First-principles data

1. ilmenite magnesium metastannate: PET-OMAD-S (machine-learned potential) c44 70.87 GPa, highest zone-center phonon frequency of the computed cell 609.8 cm^-1, ν_VRH 0.281, v_L (polycrystal) 6.685 km s⁻¹, polycrystalline transverse sound velocity 3.691 km s⁻¹, Debye temperature (elastic) 544.9 K
2. MoRhAl2 (space group P4/mmm): MACE-MPA-0 (machine-learned potential) c44 99.51 GPa, ν_VRH 0.287, v_L (polycrystal) 5.866 km s⁻¹, polycrystalline transverse sound velocity 3.204 km s⁻¹, Debye temperature (elastic) 441.2 K
3. titanium molybdenum carbide TiMoC (space group P3m1, #156): r2SCAN (remark: doubtful: the cell is unstable against strain in DFT) c44 29.95 GPa, ν_VRH 0.392, v_L (polycrystal) 6.646 km s⁻¹, polycrystalline transverse sound velocity 2.804 km s⁻¹, Debye temperature (elastic) 406.3 K
4. L21 ScAu₂In: PBEsol c44 59.61 GPa, ν_VRH 0.389
5. Li2PtGa (space group F-43m): PBEsol c44 66.94 GPa, ν_VRH 0.326
6. NiCu2Al (space group F-43m): r2SCAN c44 126.6 GPa, ν_VRH 0.376
7. yttrium gallium nitride YGaN₂ (space group P4̄m2, #115): PET-OMAD-S (machine-learned potential) c44 14.36 GPa, ν_VRH 0.396, v_L (polycrystal) 5.735 km s⁻¹, polycrystalline transverse sound velocity 2.385 km s⁻¹, Debye temperature (elastic) 329.9 K
8. hafnium zirconium nitride HfZr₃N₄ (space group P4/mmm, #123): SevenNet-0 (machine-learned potential) c44 75.72 GPa, ν_VRH 0.334, v_L (polycrystal) 6.789 km s⁻¹, polycrystalline transverse sound velocity 3.391 km s⁻¹, Debye temperature (elastic) 492.8 K